Simulation summary

According to r2SCAN, Ti2VIr [P4/mmm] has a largest local spin moment inside an integration sphere of 1.58 μB.
According to r2SCAN+rVV10, CsLiUS3 [Cmcm] has a largest local spin moment inside an integration sphere of 1.90 μB and an energy of the most stable non-altermagnetic spin configuration with respect to the most stable altermagnetic one of -12 meV per magnetic atom.
At the r2SCAN level, Ti3PtGa2 [P4/mmm] shows a largest local spin moment inside an integration sphere of 0.71 μB.
At the r2SCAN+rVV10 level, Tl3Sr2USe6 [C2/m] shows a largest local spin moment inside an integration sphere of 1.38 μB.
According to r2SCAN+U+rVV10, FeGe2F6 [C2/c] has a largest local spin moment inside an integration sphere of 3.50 μB.
According to r2SCAN, Nb4FeGa [P4/mcc] has a largest local spin moment inside an integration sphere of 1.96 μB.
At the r2SCAN level, Mn3FeRh4 [Pmmm] shows a largest local spin moment inside an integration sphere of 3.92 μB.
According to r2SCAN, ScNbFe2 [P4/mmm] has a largest local spin moment inside an integration sphere of 1.36 μB.
At the r2SCAN+rVV10 level, Ba2ScBi2 [Ibam] shows a largest local spin moment inside an integration sphere of 0.51 μB.
According to r2SCAN+U+rVV10, NiSeO3 [C2/m] has a largest local spin moment inside an integration sphere of 1.69 μB and an energy of the most stable non-altermagnetic spin configuration with respect to the most stable altermagnetic one of -1.2 meV per magnetic atom. In the lab, NiSeO3 (perovskite, Pnma) shows an ordered moment of 2.11 μB (for Ni, 2.3 K, neutron powder diffraction).
According to r2SCAN, BaFeNiAs2 [I-4m2] has a largest local spin moment inside an integration sphere of 2.73 μB.
At the r2SCAN+U+rVV10 level, C3H9Cl3MnN2O2 [Pca21] shows a largest local spin moment inside an integration sphere of 4.27 μB, an avg. spin splitting (VBM − 1 eV to VBM) of 0.002 eV, a mean spin-splitting energy over the first 1 eV of the unoccupied bands of 0.004 eV and an energy of the most stable non-altermagnetic spin configuration with respect to the most stable altermagnetic one of 0.0 meV per magnetic atom.
According to r2SCAN, Sc2Cr3Ge4 [P21/c] has a largest local spin moment inside an integration sphere of 2.99 μB, an avg. spin splitting (VBM − 1 eV to VBM) of 0.044 eV, a mean spin-splitting energy over the first 1 eV of the unoccupied bands of 0.050 eV, a maximum spin polarisation of the current of 35 % and an energy of the most stable non-altermagnetic spin configuration with respect to the most stable altermagnetic one of 1.9 meV per magnetic atom.
At the r2SCAN level, Mg2RhIr5B2 [P4/mbm] shows a largest local spin moment inside an integration sphere of 0.57 μB, an avg. spin splitting (VBM − 1 eV to VBM) of 0.007 eV, a mean spin-splitting energy over the first 1 eV of the unoccupied bands of 0.015 eV, a maximum spin polarisation of the current of 0.0 % and an energy of the most stable non-altermagnetic spin configuration with respect to the most stable altermagnetic one of 0.8 meV per magnetic atom.
At the r2SCAN level, Cr5As [C2/m] shows a largest local spin moment inside an integration sphere of 3.06 μB.
At the r2SCAN level, MnCuAl [P4/nmm] shows a largest local spin moment inside an integration sphere of 3.30 μB.
According to r2SCAN, Ti2Cr4Al3C3 [C2/c] has a largest local spin moment inside an integration sphere of 1.31 μB and an energy of the most stable non-altermagnetic spin configuration with respect to the most stable altermagnetic one of -91 meV per magnetic atom.
At the r2SCAN level, Mg2Co3CrS8 [R-3m] shows a largest local spin moment inside an integration sphere of 2.69 μB.
At the r2SCAN+U level, NaVF4 [P21/c] shows a largest local spin moment inside an integration sphere of 1.49 μB and an energy of the most stable non-altermagnetic spin configuration with respect to the most stable altermagnetic one of -2.0 meV per magnetic atom.
At the r2SCAN level, Ra2SrRuO6 [Fm-3m] shows a largest local spin moment inside an integration sphere of 1.06 μB.
According to r2SCAN+U+rVV10, CuSn(NH3)2(OH)6 [P-1] has a largest local spin moment inside an integration sphere of 0.70 μB.
At the r2SCAN level, TlCuPaS3 [Cmcm] shows a largest local spin moment inside an integration sphere of 0.92 μB.
According to r2SCAN+U, CoPt3O6 [Cmmm] has a largest local spin moment inside an integration sphere of 2.66 μB.
According to r2SCAN+U, Cu5Mn2O2(PO4)4 [C2] has a largest local spin moment inside an integration sphere of 3.29 μB.